Simulation summary

Formula	Symmetry	measured	Method	Result
SrGe3Se4	Pm	-	r2SCAN+rVV10 and r2SCAN	mean electronic permittivity 12.18
trigonal Te	P3121	electronic permittivity 39 (trigonal, along c)	r2SCAN+rVV10 and r2SCAN	mean electronic permittivity 32.78
Cu2ZnSiTe2Se2	Fmm2	-	r2SCAN	mean electronic permittivity 9.94
Ag2SiP2	I-42d	-	r2SCAN	mean electronic permittivity 12.45
YAgTe2	P-421m	-	r2SCAN	mean electronic permittivity 9.70; mean static permittivity 17.2; mean polar phonon 21 meV; mean phonon 12 meV
Sc3TaO7	C2221	-	r2SCAN	mean electronic permittivity 4.69